Simulation summary

DFT-LDA predicts that Nb5Te4 (I4/m, #87) has a unit cell volume (18 atoms) of 376.4 Å³.

r²SCAN+U gives CrV2O7 (C2) a unit cell volume (20 atoms) of 254.2 Å³.

GGA-PBEsol predicts that Ni3PdRu4Bi8 (P-3m1, #164) has a unit cell volume of 321.2 Å³ and a number of atoms in the cell of 16.

PET-OMat-S (machine-learned potential) predicts that CdHg4ZnS6 (Cm, #8) has a unit cell volume (Z = 2) of 613.8 Å³ and a volume per atom of 25.57 Å³.

MACE-MPA-0 (machine-learned potential) predicts that BaZnInGa2 (Imm2, #44) has a unit cell volume (10 atoms) of 245.5 Å³.

GGA-PBEsol predicts that Ca3V2O7 (I4/mmm, #139) has a unit cell volume of 268.5 Å³ and a number of formula units Z of 2.

PET-OMat-S (machine-learned potential) predicts that Ni3Sn2In2 (C2/m, #12) has a unit cell volume of 254.7 Å³ and a number of atoms in the cell of 14.

GGA-PBE gives SrZrO3 (P4mm, #99) a unit cell volume of 73.21 Å³ and a number of atoms in the cell of 5.

MACE-MPA-0 (machine-learned potential) gives TlYbBr3 (Pm-3m, #221) a unit cell volume (5 atoms) of 183.7 Å³ and a volume per atom of 36.73 Å³.

GGA-PBEsol gives SrCaIr3Rh (R-3m, #166) a unit cell volume (hexagonal axes, 36 atoms) of 649.2 Å³ and a volume per atom of 18.03 Å³.

optB88-vdW predicts that Ta2RhCo (Pmmm, #47) has a unit cell volume (Z = 1) of 60.12 Å³.

HSE predicts that NaAgAl2S4 (I-4) (remark: doubtful: two programs disagree under PBEsol) has a unit cell volume of 353.7 Å³ and a number of atoms in the cell of 16.

rev-vdW-DF2 gives ZrGe3S2Se6 (P1, #1) a unit cell volume of 277.5 Å³, a number of atoms in the cell of 12 and a volume per atom of 23.13 Å³.

rev-vdW-DF2 predicts that Na4H3(OH) (R3m, #160) has a unit cell volume (hexagonal axes, 27 atoms) of 346.9 Å³ and a volume per atom of 12.85 Å³.

optB88-vdW gives TaN (P63mc, #186) a unit cell volume (4 atoms) of 52.58 Å³ and a volume per atom of 13.15 Å³.

GGA-PBEsol predicts that Nb5Cr (Cmmm) has a unit cell volume of 197.6 Å³ and a number of formula units Z of 2.

optB88-vdW predicts that HfZrGe2As2 (P4mm, #99) has a unit cell volume (6 atoms) of 116.1 Å³.

r²SCAN predicts that TiPt2Zn (Pmmn) has a unit cell volume (8 atoms) of 117.8 Å³.

r²SCAN gives Zr4Zn2O (C2/m) a unit cell volume of 245.6 Å³ and a number of formula units Z of 2.

GGA-PBEsol predicts that V4SiSb2 (I4/mcm, #140) has a unit cell volume (28 atoms) of 439.0 Å³ and a volume per atom of 15.68 Å³.

GGA-PBEsol predicts that In2GaNSb2 (P3m1) has a unit cell volume (6 atoms) of 153.6 Å³.

GGA-PBEsol gives BaFe2PAs (I4mm) a unit cell volume (Z = 2) of 180.1 Å³.

r²SCAN+rVV10 predicts that ReAl2Si (P42/mnm) has a unit cell volume of 281.4 Å³ and a number of formula units Z of 4.

r²SCAN gives NaCa2YO4 (I41/amd, #141) a unit cell volume (Z = 16) of 1751 Å³.

r²SCAN+rVV10 gives Hf6SiBr12 (R-3, #148) a unit cell volume (hexagonal axes) of 1508 Å³, a number of atoms in the cell of 57 and a volume per atom of 26.45 Å³.

r²SCAN+rVV10 predicts that NbSe5 (P-1) has a unit cell volume of 306.8 Å³ and a number of atoms in the cell of 12.

r²SCAN+rVV10 predicts that K2NpSbSe4 (P2/m, #10) has a unit cell volume of 237.0 Å³ and a number of formula units Z of 1.

SevenNet-l3i5 (machine-learned potential) predicts that ZnCd5O6 (P31m, #157) has a unit cell volume of 194.8 Å³, a number of atoms in the cell of 12 and a volume per atom of 16.23 Å³.

HSE06+D3 predicts that Ba3Sc2O5Br2 (I4/mmm) has a unit cell volume (24 atoms) of 439.4 Å³ and a volume per atom of 18.31 Å³.

r²SCAN gives Pr2NiIr (P21/m, #11) a unit cell volume (Z = 2) of 184.9 Å³.

AM05 gives cubic GaN a unit cell volume of 92.11 Å³ and a number of formula units Z of 4.

GGA-PBEsol predicts that Pb4Se3Te (Cmmm, #65) has a unit cell volume (16 atoms) of 474.2 Å³ and a volume per atom of 29.64 Å³.